## trigonal AgAsTeO$_6$ [P$\bar{3}$1c], conduction electrons
HSE06 with spin–orbit coupling results
Seebeck coefficient at 900 K and a carrier concentration of 1e+18 cm⁻³: -510 uV/K
Seebeck coefficient at 900 K and a carrier concentration of 1e+19 cm⁻³: -314 uV/K
Seebeck coefficient at 900 K and a carrier concentration of 1e+20 cm⁻³: -138 uV/K

## rhombohedral KPrTe$_2$ [R$\bar{3}$m], p-type carriers
DFT-HSE06 results
Seebeck coefficient at 900 K and a carrier concentration of 1e+18 cm⁻³: 656 uV/K
Seebeck coefficient at 900 K and a carrier concentration of 1e+19 cm⁻³: 458 uV/K
Seebeck coefficient at 900 K and a carrier concentration of 1e+20 cm⁻³: 266 uV/K
Seebeck coefficient at 900 K and a carrier concentration of 1e+21 cm⁻³: 113 uV/K